Simulation summary

Ti2GeN [P63/mmc] by r2SCAN -> density 5.90 g/cm³, E_hull (compound itself excluded from the hull) 23 meV/atom, density of states at the Fermi energy 0.51 per eV per atom
Sc2SiSe5 [Fddd] by r2SCAN+rVV10 -> density 4.36 g/cm³, E_hull (compound itself excluded from the hull) 28 meV/atom, cohesive energy (E_coh) 4.74 eV per atom
ScMg8 [I4/mmm, no. 139] by r2SCAN -> density 1.95 g/cm³, E_hull (compound itself excluded from the hull) 10 meV/atom, cohesive energy (E_coh) 1.97 eV per atom, density of states at the Fermi energy 0.48 per eV per atom
Li5AsO [C2/m, no. 12] by r2SCAN+rVV10 -> density 2.45 g/cm³, E_hull (compound itself excluded from the hull) 26 meV/atom, cohesive energy (E_coh) 3.30 eV per atom